C13H12MnN8 (P-1); DFT-r2SCAN; slowest magnon speed 0.19 km/s